Computed values

formula & symmetry & case & functional & result \\
\hline
YMgTe$_2$ & No. 38 & - & r2SCAN+rVV10 & field gradient Vzz (Y) 5.57 ×10²¹ V/m²; field gradient's asymmetry (Y) 0.09 \\
BaPdGe & P213 & (001) surface, 13.5 Å film & HISS & work function 2.97 eV \\
PuGeI$_6$ & No. 12 & - & r2SCAN+rVV10 & volume 40.1 Å³ per atom \\
La16CuSi11 & P-4 & (001) surface & DFT-r2SCAN & surface energy 0.89 J/m² \\